## RbLi2VO4 (I-42m, tetragonal)
HSE06+BSE results
lowest direct exciton binding energy: 2.515 eV
excitation energy of the lowest-lying bright excitonic state: 3.477 eV
BSE refractive index at 589 nm: 1.844

## Ag4SbSe (P4/mmm)
r2SCAN results
N(EF) including spin-orbit coupling: 0.17 per eV per atom

## CdZn4Se5 (R3m, rhombohedral), Se antisite on the Cd site (Se_Cd)
HSE06 results
(+2/+1) charge transition level above the VBM: 0.17 eV
(+2/+1) charge transition level below the CBM: 1.73 eV
(+1/0) charge transition level above the VBM: 0.38 eV
(+1/0) charge transition level below the CBM: 1.53 eV
(0/−2) charge transition level above the VBM: 1.63 eV
(0/−2) charge transition level below the CBM: 0.27 eV

## BaAlSiH (P3m1), holes
HSE06 with spin–orbit coupling results
S (300 K, doping 1e+18 cm⁻³): 503 uV/K
S (300 K, doping 1e+19 cm⁻³): 308 uV/K
S (300 K, doping 1e+20 cm⁻³): 140 uV/K
S (300 K, doping 1e+21 cm⁻³): 61 uV/K

## tetragonal CsAuCl3(112) with a hexagonal V2AlC(0001) overlayer
r2SCAN+rVV10 results
smallest cross-interface atomic separation: 2.34 Å
interface dipole barrier: -0.70 eV

## MnCo2Ga4 (R-3m, rhombohedral)
r2SCAN results
E_f: -0.23 eV per atom

## YCuOSe (P4/nmm, tetragonal), vanadium at the Cu position
r2SCAN with HSE06 band edges results
(+1/0) charge transition level above the VBM: 1.45 eV
(+1/0) charge transition level below the CBM: 0.98 eV
(0/−1) charge transition level above the VBM: 1.87 eV
(0/−1) charge transition level below the CBM: 0.55 eV

## Bi4S3O4 (Amm2, orthorhombic)
r2SCAN results
volume: 18.7 Å3/atom

## MgPt2Zn (I4/mmm, tetragonal)
r2SCAN results
unscreened free-carrier plasma energy ħω_p: 7.29 eV
lowest principal unscreened plasma frequency: 6.62 eV
lowest plasmon energy: 16.11 eV
Q_LSP (−ε′/ε″) at 633 nm: 0.43
αs (opaque sample): 34 %
VLT (10 nm film): 29 %

## orthorhombic AlInN2(010) [wurtzite (10-10)]/orthorhombic MgTi2O5(110) interface
r2SCAN+rVV10 with HSE06 band edges results
valence band offset Ev(AlInN2) − Ev(MgTi2O5): 1.55 eV
conduction band offset Ec(AlInN2) − Ec(MgTi2O5): -0.38 eV

## Fm-3m Rh2P(110) on Cmce LaOS(201)
r2SCAN+rVV10 results
remark: this method failed a lab check: work of separation
work per unit area to separate the interface into two free surfaces: 1.22 J/m2

## o-HfO2 (Pca21, orthorhombic), F-Mg pair (F_O–Mg_Hf)
r2SCAN results
remark: the host may rearrange around F_O–Mg_Hf(+2); a lower state of F_O–Mg_Hf(+2) may be missing; the host may rearrange around Mg_Hf(+1)
Eb (F_O^+1 + Mg_Hf^+1 -> (F_O-Mg_Hf)^+2, positive = bound): 0.41 eV

## Ti2SnO6 (P-31m, trigonal), O vacancy (V_O)
r2SCAN with HSE06 band edges results
remark: further charges may be stable
E_ZPL (hole capture, initial charge 0): 2.55 eV
relaxation energy E_rel (hole capture, initial charge 0): 1.12 eV
average vibrational quantum for hole capture by a center of charge 0: 55 meV
lower bound on the Huang–Rhys factor S for hole capture in charge state 0: 20.5
classical activation barrier to radiationless hole capture at a centre of charge 0: 0.46 eV
Eem (radiative h⁺ capture, initial charge 0): 1.43 eV

## BeSeO3·H2O (P212121, orthorhombic), absolute temperature 300 K
r2SCAN results
frequency at 50% cumulative lattice thermal conductivity for 100 nm grains: 54 cm^-1
frequency at 90% cumulative lattice thermal conductivity for 100 nm grains: 265 cm^-1

## CuScSe2 (C2/m, monoclinic)
r2SCAN results
net magnetization: 0.00 μ_B/atom

## ScSb2S4Br (C2/m, monoclinic)
HSE06 results
calculated energy band gap of an isolated layer: 2.28 eV

## C8H8Cu2N8 (P21/c, monoclinic)
r2SCAN+rVV10 results
conduction-band density-of-states effective mass: 2.3 m_0
conduction band effective density of states Nc at room temperature: 8.7e+19 cm⁻³
spacing of the two lowest CBs: 0.09 eV
effective hole mass: 4.6 m_0
hole DOS mass mdh: 11 m_0
effective valence band density of states (300 K): 9.6e+20 cm⁻³

## Ca2PdPt3As4 (P-4m2, tetragonal)
r2SCAN results
4p orbital population per As atom (occupied states): 3.7
DOS-weighted average of E − EF over occupied As 4p states: -4.23 eV

## Tl(NH3)2F (C2/c)
r2SCAN+rVV10 results
conduction-band density-of-states effective mass: 1.2 m_0
conduction band effective density of states Nc at room temperature: 3.3e+19 cm⁻³
spacing of the two lowest CBs: 1.12 eV
effective hole mass: 1.4 m_0
hole DOS mass mdh: 2.7 m_0
effective valence band density of states (300 K): 1.1e+20 cm⁻³

## AgCuIn2Te4 (I-4, tetragonal), under 4 GPa
PET-MAD-S 1.6 (machine-learned potential) results
softest optical mode frequency at q = 0 (negative if unstable): 28.99 cm^-1

## AlB2-type TaB2
r2SCAN results
DOS at the Fermi level: 0.31 per eV per atom

## Pb3SeTe2 (P-3m1)
PBE0 results
volume: 32.7 Å3/atom

## C23H13NO2 (P21/m, monoclinic)
r2SCAN+rVV10 results
electron mass parallel to the b-axis: 4.3 m_0
effective electron mass at 9° to the a direction: 23 m_0

## Mn3Pd5 (Cmmm, orthorhombic)
r2SCAN with spin–orbit coupling results
magnetic anisotropy constant K: 0.37 MJ/m³
E_MCA: 0.090 meV per magnetic atom
magnetocrystalline anisotropy field μ₀H_A: 2.3 T
magnetic hardness parameter √(K/(μ₀M_s²)): 1.66
theoretical (BH)_max: 33 kJ/m³
spin part of the magnetisation: 0.41 T

## Mn7Pb (Fm-3m, cubic)
MS2 results
remark: doubtful: it includes the strain energy of another functional's geometry
E_f: 0.48 eV per atom

## Ag2CrH2F8 (C2/m, monoclinic)
HSE06 results
calculated single-spin-channel band gap: 6.15 eV

## La3BiMn8O20 (Pm, monoclinic)
r2SCAN+U results
calculated E_gap: 1.74 eV

## SrMgAsO4F (C2/c, monoclinic), fixed CaMgAsO4F cell
PBEsol results
remark: without LO-TO splitting
ω_max(Γ): 857 cm^-1

## Zn7Ga (Fm-3m)
r2SCAN results
plasma energy ħω_p: 11.24 eV
root mean square (RMS) electron velocity on the Fermi surface: 15.9 ×10⁵ m/s
ρ0λ product: 6.27 ×10⁻¹⁶ Ω m²

## La3NbO7 (Cmcm), (001) surface, ending in 2 O over LaNb, from the bulk band edges
HSE06 results
CBM depth below vacuum: 2.38 eV

## InSb/In0.9375Al0.0625As0.1875Sb0.8125 on InSb(001)
HSE06 with spin–orbit coupling results
remark: a layer has next to no gap
conduction band offset Ec(In0.9375Al0.0625As0.1875Sb0.8125) − Ec(InSb): -0.172 eV
valence band offset Ev(InSb) − Ev(In0.9375Al0.0625As0.1875Sb0.8125): 0.025 eV
calculated band gap of InSb: 0.077 eV
calculated band gap of In0.9375Al0.0625As0.1875Sb0.8125: -0.070 eV

## BaCu3InS4 (Ama2, orthorhombic), S(2p3/2) photoemission peak
HSE06 results
VBM-referenced binding energy (BE): 160.97 eV